DFT results

* CmP3O9 (C2221): r2SCAN energy separation to the next conduction band of the same spin 0.00 eV, hole effective mass 5.9 m0, effective hole mass for density of states calculations 9.4 m0, effective density of states at the valence band edge at room temperature 7.2e+20 cm^-3, VB1–VB2 splitting in the spin channel of the VBM 0.08 eV